Simulation summary

## KSr2TaO5 in Immm
TASK results
theoretical Eg^dir − Eg (TASK): 0.05 eV

## BeGeAs2 in I-42d
TASK results
theoretical Eg^dir − Eg (TASK): 0.52 eV

## InGaN2 in Pmc21
TASK results
theoretical Eg^dir − Eg (TASK): 0.00 eV

## VPO5 in P63/m
TASK results
theoretical Eg^dir − Eg (TASK): 0.02 eV